DFT results

Crystal  Symmetry  Method  Result
La₃ZnN₃  P4/mmm, tetragonal  DFT-r2SCAN  average volume per atom 18.2 A^3/atom
La₂Pt₃P  Fmmm, orthorhombic  DFT-r2SCAN  abs. cross section per particle volume (small sphere in water, 400–700 nm) 15 μm²/μm³; abs. cross section per particle volume (small sphere in water, 700–1350 nm) 4.7 μm²/μm³
Co₂MnSe₄  Fd3̄m, cubic  r2SCAN shifted to the HSE06 gap  refractive index in the long-wavelength limit 3.47; high-frequency relative permittivity 12.1; real part of the complex refractive index at 589 nm 4.81; direct absorption edge (α = 1 μm⁻¹) 1.95 eV; computed blueshift of the absorption onset from the bandgap 0.66 eV; direct absorption edge (α = 10 μm⁻¹) 2.04 eV
Co5Al6  Immm  DFT-r2SCAN  bulk modulus B_0 152 GPa